compound  space group  system  theory  remark  result
GdCuO2  P63/mmc  absolute temperature 600 K  r²SCAN  -  50% quantile of the κL-weighted phonon frequency distribution for a 100 nm grain size 59 cm-1; 90% quantile of the κL-weighted phonon frequency distribution for a 100 nm grain size 153 cm-1
Sr2ScNbO6  Fm-3m  -  PBEsol  doubtful  direction-averaged hole mass mh (harmonic mean) 1.266 mₑ